compound & space group & functional & result \\
\hline
Ca$_{2}$MgIr$_{4}$Sn$_{3}$ & P$\bar{4}$m2 & r²SCAN & calcium 3d density of states at the Fermi energy per eV per calcium atom 0.24; iridium 5d density of states at the Fermi energy per eV per iridium atom 0.42; tin 5s density of states at the Fermi energy per eV per tin atom 0.064; tin 5p density of states at the Fermi energy per eV per tin atom 0.34 \\
MnFeRh$_{4}$Ga$_{2}$ & P4/mmm & r²SCAN & principal EFG component V$_{zz}$ at the Mn site -0.19 ×10²¹ V/m²; asymmetry parameter of the electric field gradient at Mn 0.00; Mn quadrupolar coupling constant C$_{Q}$ (absolute value) 1.49 MHz; highest zero-field quadrupole resonance frequency of the Mn nuclei 0.448 MHz; principal EFG component V$_{zz}$ at the Fe site 0.50 ×10²¹ V/m²; asymmetry parameter of the electric field gradient at Fe 0.00 \\